First-principles data

At the DFT-r2SCAN level, hexagonal SrTa4O11 (P6_322, #182) shows a depth of the electron polaron state below the conduction band minimum of 0.85 eV and a self-trapping energy of the electron polaron of 0.25 eV.